DFT results

r2SCAN+rVV10 gives MgAgSb (space group F4̄3m, cubic) a rms displacement along one axis at 0 K (Mg) of 0.067 Å, a rms displacement along one axis at 0 K (Ag) of 0.046 Å and a rms displacement along one axis at 0 K (Sb) of 0.041 Å.